First-principles data

[r2SCAN + SOC] LiMgAuSn (F-43m), holes (remark: The undoped crystal's own electrons and holes change the coefficient by 10 μV/K or more up to 10²⁰ per cm³ at 300 K, up to 10²¹ at 600 K and up to 10²¹ at 900 K, and the second set's often at heavier doping and lower temperature too. Those values, of which some even have their sign reversed, hang on the overlap, and on giving electrons and holes the same relaxation time. r2SCAN can close a real gap. HSE06 gives these bands no gap): Seebeck coefficient (1e+18 cm⁻³ doping, 300 K) = 0 μV K⁻¹, Seebeck coefficient (1e+19 cm⁻³ doping, 300 K) = 0 μV K⁻¹, Seebeck coefficient (1e+20 cm⁻³ doping, 300 K) = 0 μV K⁻¹, Seebeck coefficient (1e+21 cm⁻³ doping, 300 K) = 1 μV K⁻¹
[HSE06] SnPb₃SSe₃ (P1), neutral Se-on-Sn antisite defect, supercell size: 32 atoms (remark: doubtful: the cells may differ in a second way, such as a distortion that only some of them made, so their differences needn't come from the stated change): calculated largest eigenvalue gap in the neighborhood of the Fermi level = 0.752 eV, calculated HOMO-LUMO energy gap ΔEHL = 0.752 eV
[HSE06] SnLaO (P-3m1): total magnetic moment per atom = 0.00 μB/atom
[HSE06] InAl5P4Sb2 (P1), As substituting for P (site 2 of 4), 1 in 12 (remark: doubtful: it includes the strain energy of another functional's geometry): energy of substitution = 0.04 eV
[r2SCAN+rVV10] Ta₂O₅-Al₂O₃-BaO glass (molar ratio 64:16.2:19.8) (remark: a learned potential made the glass): phonon heat capacity Cv(100 K) in the harmonic approximation = 0.136 J g⁻¹ K⁻¹, phonon heat capacity Cv(150 K) in the harmonic approximation = 0.198 J g⁻¹ K⁻¹, phonon heat capacity Cv(200 K) in the harmonic approximation = 0.247 J g⁻¹ K⁻¹, phonon heat capacity Cv(250 K) in the harmonic approximation = 0.285 J g⁻¹ K⁻¹, phonon heat capacity Cv(300 K) in the harmonic approximation = 0.314 J g⁻¹ K⁻¹, phonon heat capacity Cv(400 K) in the harmonic approximation = 0.353 J g⁻¹ K⁻¹
[r2SCAN+U] CaNiCoF6 (P42nm): distance to the convex hull = 45 meV/atom, theoretical density = 3.92 g/cm^3
[r2SCAN+rVV10 with HSE06 band edges] monoclinic Bi₂In₄S₉(001) on top of cubic GaSb(110): valence band lineup (Bi₂In₄S₉ measured from GaSb) = -1.96 eV
[r2SCAN+rVV10] tetragonal NbAs(101)/zircon-type GdVO₄(100) (remark: this method failed a lab check: work of separation): work per unit area to separate the interface into two free surfaces = 1.34 J/m²
[r2SCAN+rVV10] Ba₆As₃O₂ (I4/mmm) (remark: metallic, and in good metals electrons carry most of the heat): bulk/shear modulus ratio = 2.51, longitudinal sound velocity = 3.53 km s⁻¹, S-wave velocity VS = 1.80 km s⁻¹, mean sound speed = 2.02 km s⁻¹, ΘD = 189 K, theoretical minimum κL = 0.39 W/(m K)
[HISS] PtTa (Cmcm): DOS within ~0.2 eV of EF = 0.522 states/eV per atom, ⟨vF⟩ = 4.509 10⁵ m/s
[r2SCAN] Ca₃TeO₆ (P2₁/c): highest principal lattice thermal conductivity (LTC) at 300 K from an r2SCAN phonon BTE calculation = 3.44 W/(m K)
[r2SCAN] Pd₇Se₄ (P2₁2₁2): u_rms(Pd) along a at 298 K = 0.099 Å, RMS atomic displacement (Pd, b axis, 298 K) = 0.097 Å, u_rms of Pd along c at 298 K = 0.092 Å, u_rms(Se) along a at 298 K = 0.094 Å, RMS atomic displacement (Se, b axis, 298 K) = 0.096 Å, u_rms of Se along c at 298 K = 0.086 Å